1. YTaPt2Sn2 [No. 31]: r²SCAN Sn 5s electron count per atom (filled states) 1.4, centroid of the occupied Sn 5s PDOS (E_VBM = 0) -7.76 eV, Sn 5p electron count per atom (filled states) 3.0, centroid of the occupied Sn 5p PDOS (E_VBM = 0) -2.85 eV
2. LuSb2O4Cl [P4/mmm]: GGA-PBEsol lowest q = 0 optical phonon frequency ν_opt (minus sign if imaginary) 75.10 cm-1